First-principles data

Calculations on SrCo4Al8 (I4/mmm) with DFT (r2SCAN) yield a net magnetic moment μ of 0.34 μB/atom.
With DFT (r2SCAN), we obtain for MgAu14In (Amm2) a net magnetic moment μ of 0.00 μB/atom.
Calculations on Na3Pu2ScSe6 (C2/m) with r2SCAN+rVV10 yield a net magnetic moment μ of 0.83 μB/atom.
Calculations on LiN4NaWZr (Pc) with DFT (r2SCAN) yield a net magnetic moment μ of 0.00 μB/atom.
Calculations on K2NiF4-type O4Sr2Ti with hybrid DFT (HSE06) yield a net magnetic moment μ of 0.00 μB/atom.
Calculations on Mn2NiRh5 (Pbam) with DFT (r2SCAN) yield a net magnetic moment μ of 0.00 μB/atom.
With DFT (r2SCAN), we obtain for B2C3Th2 (Pnnm) a net magnetic moment μ of 0.00 μB/atom.
With DFT (r2SCAN), we obtain for NpNbO4 (C2/c) a net magnetic moment μ of 0.00 μB/atom.
With DFT (r2SCAN), we obtain for CTaTi (P3m1) (remark: the magnetic order is undecided) a net magnetic moment μ of 0.17 μB/atom.
Calculations on HfO6Zr3 (Cmm2) with DFT (r2SCAN) yield a net magnetic moment μ of 0.00 μB/atom.
Calculations on AmCdO7SbTi (Imma) with DFT (r2SCAN) yield a net magnetic moment μ of 0.55 μB/atom.
Calculations on Al4Ce3Si6 (P-3m1) with DFT (r2SCAN) yield a net magnetic moment μ of 0.24 μB/atom.
Calculations on Ti3Ru (Fm-3m) (at 5 GPa) with DFT (r2SCAN) yield a net magnetic moment μ of 0.71 μB/atom.
With DFT (r2SCAN), we obtain for Ag4AsS6Sb (Cm) a net magnetic moment μ of 0.00 μB/atom.
With DFT (r2SCAN), we obtain for RhV15 (Pm-3m) a net magnetic moment μ of 0.15 μB/atom.
With HISS, we obtain for CoGe2Ni2Ti (P4mm) a net magnetic moment μ of 0.58 μB/atom.
With DFT (r2SCAN), we obtain for Fe4IrRh (C2/m) a net magnetic moment μ of 2.33 μB/atom.
With rVV10, we obtain for ferrite (Fe) a net magnetic moment μ of 2.12 μB/atom. Experiment gives it a saturation moment per atom of 2.217 μB.
Calculations on BFe2Rh6 (Fm-3m) with DFT (r2SCAN) yield a net magnetic moment μ of 1.02 μB/atom.
Calculations on orthorhombic BiFeO3 (under an applied pressure of 4 GPa) with DFT-PBEsol (remark: not the ground state) yield a net magnetic moment μ of 0.59 μB/atom. When BiFeO3 (perovskite) is measured, the saturation moment per atom is 0.01 μB (in a saturating field, 5 K, weak ferromagnetism of canted antiferromagnet, epitaxial film, SQUID magnetometry).
Calculations on Ti2FeRh5B2 (P4/mbm) with DFT (r2SCAN) yield a net magnetic moment μ of 0.37 μB/atom. When it is measured, the saturation moment per atom is 0.23 μB (5 K, at 7 T).
Calculations on AlCrNb (Amm2) with DFT (r2SCAN) yield a net magnetic moment μ of 0.00 μB/atom.
With r2SCAN+rVV10, we obtain for AgNd3S7Si (P6_3) (remark: 4f moments left out) a net magnetic moment μ of 0.00 μB/atom.
Calculations on FeGaTa6 (Pm-3) with DFT (r2SCAN) yield a net magnetic moment μ of 0.00 μB/atom.